First-principles data

Task: estimate the Boltzmann equation in r²SCAN result for Cs2CuP [Cmcm] (temperature: 300).
Answer: directionally averaged lattice thermal conductivity κ<sub>L</sub> at room temperature from the r2SCAN phonon BTE 0.61 W/m·K

Task: estimate the Boltzmann equation in r²SCAN result for LiTcN2 [P63/mmc] (temperature: 300).
Answer: directionally averaged lattice thermal conductivity κ<sub>L</sub> at room temperature from the r2SCAN phonon BTE 55.57 W/m·K